DFT results

Calculations on Ta5C3 (R-3m) with r2SCAN yield a cell volume V (hexagonal axes, Z = 6) of 630.7 Å³.
With PET-MAD-S 1.6 (machine-learned potential), we obtain for InGaN2 (R-3m) a unit cell volume (hexagonal axes, 12 atoms) of 131.8 Å³.
Calculations on Ag3IBr3Cl (Aem2) with r2SCAN+rVV10 yield a cell volume (32 atoms) of 848.3 Å³.
Calculations on Sn5Si7 (P3m1) with PET-OMAD-S (machine-learned potential) yield a unit cell volume (Z = 1) of 306.2 Å³ and a volume per atom of 25.52 Å³.
Calculations on Au3In2Sn4 (I-4m2) with r2SCAN yield a unit cell volume of 444.2 Å³ and a number of formula units Z of 2.
With r2SCAN, we obtain for RuAsO4 (I41md) a volume of the conventional unit cell of 242.1 Å³, a number of formula units Z of 4 and a volume per atom of 10.09 Å³.
Calculations on V2ZnN (R-3m) with PBEsol yield a unit cell volume (hexagonal axes) of 136.0 Å³ and a number of formula units Z of 3.
With r2SCAN, we obtain for ZrSnGe (P21/m) a unit cell volume (72 atoms) of 1760 Å³.
With r2SCAN+rVV10, we obtain for PbZn3Hg2S5Se (Cm) a unit cell volume of 558.9 Å³ and a number of formula units Z of 2.
Calculations on BaPb5 (P6/mmm) with HSE06 yield a cell volume of 199.4 Å³ and a number of formula units Z of 1.
Calculations on NaSr2LaTi4O12 (P-42m) with revPBE+U yield a cell volume V of 246.3 Å³ and a number of atoms in the cell of 20.
Calculations on Ce3B2C3 (Cmmm) with r2SCAN+rVV10 yield a conventional cell volume (16 atoms) of 231.4 Å³ and a volume per atom of 14.46 Å³.
Calculations on Bi2CoPdO6 (P21/c) with r2SCAN+U yield a cell volume of 246.4 Å³ and a number of formula units Z of 2.
Calculations on La2PtGe (Amm2) with r2SCAN yield a unit cell volume (8 atoms) of 211.8 Å³.
With r2SCAN+rVV10, we obtain for MgHgCl2 (R-3m) a volume of the conventional unit cell (hexagonal axes) of 329.5 Å³ and a number of formula units Z of 3.
Calculations on RbGaCl3 (C2/m) with r2SCAN yield a cell volume V of 647.3 Å³ and a number of formula units Z of 4.
With PET-OMAD-S (machine-learned potential), we obtain for alpha-quartz SiO2 (P3121) a unit cell volume (9 atoms) of 116.0 Å³.
With PET-OMat-S (machine-learned potential), we obtain for NbW (Fd-3m) a volume of the conventional unit cell of 273.2 Å³ and a number of atoms in the cell of 16.
Calculations on CaTaO3 (Pm-3m) with PBEsol yield a cell volume V (5 atoms) of 63.37 Å³.
With r2SCAN, we obtain for paraelectric BaAl2O4 a unit-cell volume (14 atoms) of 208.6 Å³.
With r2SCAN, we obtain for LiCu2Ga4 (P4/mmm) a cell volume V of 102.1 Å³ and a number of formula units Z of 1.
With PBE, we obtain for Ni3Ta2S8 (Fmmm) a unit-cell volume of 1156 Å³ and a number of atoms in the cell of 52.
With MACE-MPA-0 (machine-learned potential), we obtain for BiSb6As (R3m) a unit cell volume (hexagonal axes) of 766.2 Å³, a number of formula units Z of 3 and a volume per atom of 31.92 Å³.
With r2SCAN+rVV10, we obtain for CaFeBiHfO6 (R3) (remark: not the ground state) a unit-cell volume (hexagonal axes) of 395.4 Å³, a number of formula units Z of 3 and a volume per atom of 13.18 Å³.